tetragonal Ir3Si (001) deposited on rhombohedral Bi2GeTe4 (0001) was studied in r²SCAN+rVV10, where its d_min (film–substrate) equals 2.64 angstrom and its interface dipole potential step ΔV equals 0.848 eV.